DFT results

GGA-PBEsol predicts that AgHg2BTe4 (I-4) has an elastic constant C44 of 24.41 GPa, a Poisson's ratio (Hill average) of 0.347, a longitudinal speed of sound in a polycrystal of 3.177 km/s, a transverse speed of sound in a polycrystal of 1.537 km/s and an elastic Debye temperature of 168.0 K.

SevenNet-0 (machine-learned potential) predicts that Ta2Co2Al (P4/mbm) has an elastic constant C44 of 37.56 GPa, a Poisson's ratio (Hill average) of 0.439, a longitudinal speed of sound in a polycrystal of 4.563 km/s, a transverse speed of sound in a polycrystal of 1.508 km/s and an elastic Debye temperature of 209.2 K.

PET-OMat-S+D3(BJ) (machine-learned potential) predicts that Sr2CdI6 (P-31m) has an elastic constant C44 of 4.28 GPa, a highest zone-centre vibration of the computed cell of 140.2 cm⁻¹ and a Poisson's ratio (Hill average) of 0.291.

PET-OMat-S (machine-learned potential) gives RbNaLi2Se2 (P4mm) an elastic constant C44 of 6.28 GPa, a Poisson's ratio (Hill average) of 0.269, a longitudinal speed of sound in a polycrystal of 3.319 km/s, a transverse speed of sound in a polycrystal of 1.865 km/s and an elastic Debye temperature of 210.1 K.

SevenNet-l3i5 (machine-learned potential) gives Sr2PbO4 (I4/mmm) an elastic constant C44 of 38.09 GPa, a Poisson's ratio (Hill average) of 0.293, a longitudinal speed of sound in a polycrystal of 4.998 km/s, a transverse speed of sound in a polycrystal of 2.702 km/s and an elastic Debye temperature of 350.6 K.

SevenNet-l3i5 (machine-learned potential) predicts that InNi2Al (P4/mmm) has an elastic constant C44 of 34.39 GPa, a Poisson's ratio (Hill average) of 0.399, a longitudinal speed of sound in a polycrystal of 4.650 km/s, a transverse speed of sound in a polycrystal of 1.910 km/s and an elastic Debye temperature of 267.1 K.

MACE-MPA-0+D3(BJ) (machine-learned potential) gives SbAlSe3 (R3m) an elastic constant C44 of 11.08 GPa and a Poisson's ratio (Hill average) of 0.297.

PET-MAD-S 1.6+D3(BJ) (machine-learned potential) gives NaGeP (P3m1) an elastic constant C44 of 26.27 GPa, a Poisson's ratio (Hill average) of 0.210, a longitudinal speed of sound in a polycrystal of 5.267 km/s, a transverse speed of sound in a polycrystal of 3.192 km/s and an elastic Debye temperature of 381.2 K.